{"compound": "AlCa3P3", "space_group": "Pnma", "method": "r²SCAN", "electron mass (along b) [m_e]": 0.19, "electron mass (along a) [m_e]": 0.74, "electron mass (along c) [m_e]": 1.1}
{"compound": "WSrBa2N4", "space_group": "Pmn21", "method": "r²SCAN", "electron mass (along c) [m_e]": 0.74, "electron mass (along a) [m_e]": 0.92, "electron mass (along b) [m_e]": 2.8}
{"compound": "C5H9Br4FeN2", "space_group": "P21", "method": "r2SCAN+rVV10", "electron mass (along c) [m_e]": 12}
{"compound": "TiNa2CsCl6", "space_group": "P1", "method": "r2SCAN+U+rVV10", "electron mass (at 10° from [101]) [m_e]": 6.2, "electron mass (at 19° from [11−1]) [m_e]": 26, "electron mass (at 25° from [011]) [m_e]": 36}
{"compound": "Ni2In-type CaF2", "space_group": "P63/mmc", "method": "r²SCAN", "electron mass (in the ab plane) [m_e]": 0.89, "electron mass (along c) [m_e]": 0.42}
{"compound": "C7H5CuN6S", "space_group": "P21/c", "method": "r2SCAN+rVV10", "electron mass (along [10−1]) [m_e]": 2.8, "electron mass (at 27° from [101]) [m_e]": 11}
{"compound": "C2H6N4O", "space_group": "P21/c", "method": "r2SCAN+rVV10", "electron mass (along b) [m_e]": 1.2, "electron mass (at 8° from the normal to the ab plane) [m_e]": 1.9, "electron mass (at 8° from a) [m_e]": 13}
{"compound": "KTlPdBr4", "space_group": "Pmmm", "method": "r2SCAN+rVV10", "electron mass (along b) [m_e]": 0.51, "electron mass (along c) [m_e]": 0.58, "electron mass (along a) [m_e]": 4.6}
{"compound": "Pb3O3H2I2", "space_group": "C2/m", "method": "r²SCAN", "electron mass (at 5° from c) [m_e]": 0.34, "electron mass (along b) [m_e]": 0.37, "electron mass (at 5° from the normal to the bc plane) [m_e]": 1.1}
{"compound": "barium tungstate", "space_group": "Cmcm", "method": "r²SCAN", "electron mass (along a) [m_e]": 0.47, "electron mass (along c) [m_e]": 1.0, "electron mass (along b) [m_e]": 1.0}
{"compound": "SrCo2(HAsO4)(AsO4)(OH)·H2O", "space_group": "P21/c", "method": "r2SCAN+U", "electron mass (at 11° from c) [m_e]": 0.47, "electron mass (along b) [m_e]": 0.49, "electron mass (at 11° from the normal to the bc plane) [m_e]": 0.50}
{"compound": "IrInFeO6", "space_group": "P-31c", "method": "r2SCAN+U", "electron mass (in the ab plane) [m_e]": 0.94, "electron mass (along c) [m_e]": 2.3}
{"compound": "C14H20Br2O2", "space_group": "P21/c", "method": "r2SCAN+rVV10", "electron mass (at 2° from the normal to the ab plane) [m_e]": 2.5, "electron mass (at 2° from a) [m_e]": 6.8}
{"compound": "barium nitridoborate", "space_group": "Immm", "method": "r²SCAN", "electron mass (along b) [m_e]": 0.88, "electron mass (along a) [m_e]": 0.95, "electron mass (along c) [m_e]": 2.0}
{"compound": "Cs3Ag3Ta2S8", "space_group": "C2", "method": "r2SCAN+rVV10", "electron mass (along b) [m_e]": 1.1, "electron mass (at 14° from a) [m_e]": 1.3, "electron mass (at 14° from the normal to the ab plane) [m_e]": 2.3}
{"compound": "AmIBr", "space_group": "Pnma", "method": "r2SCAN+rVV10", "electron mass (along b) [m_e]": 0.46, "electron mass (along a) [m_e]": 0.48, "electron mass (along c) [m_e]": 0.53}
{"compound": "HoCe2K3S6", "space_group": "C2/m", "method": "r2SCAN+rVV10", "electron mass (at 6° from the normal to the ab plane) [m_e]": 0.95, "electron mass (along b) [m_e]": 1.1, "electron mass (at 6° from a) [m_e]": 1.1}
{"compound": "MnPbTeO6", "space_group": "P312", "method": "r2SCAN+U", "electron mass (in the ab plane) [m_e]": 1.6, "electron mass (along c) [m_e]": 2.1}
{"compound": "ScTl3K4O8", "space_group": "R-3m", "method": "r²SCAN", "electron mass (in the ab plane) [m_e]": 0.31, "electron mass (along c) [m_e]": 0.50}
{"compound": "NaPu2Cl6", "space_group": "P42/mnm", "method": "r2SCAN+rVV10", "electron mass (in the ab plane) [m_e]": 26}
{"compound": "LaAgSe2", "space_group": "P212121", "method": "r2SCAN+rVV10", "electron mass (along a) [m_e]": 0.67, "electron mass (along b) [m_e]": 1.4, "electron mass (along c) [m_e]": 6.8}
{"compound": "C22H32N4O4", "space_group": "P-1", "method": "r2SCAN+rVV10", "electron mass (at 3° from the normal to the bc plane) [m_e]": 1.2, "electron mass (at 2° from the normal to the ac plane) [m_e]": 5.3, "electron mass (at 3° from c) [m_e]": 13}
{"compound": "UBiCsO6", "space_group": "Imma", "method": "r²SCAN", "electron mass (along a) [m_e]": 1.6, "electron mass (along b) [m_e]": 1.7, "electron mass (along c) [m_e]": 1.8}
{"compound": "NbInOCl4", "space_group": "C2", "method": "r2SCAN+rVV10", "electron mass (along c) [m_e]": 0.71, "electron mass (along b) [m_e]": 1.2}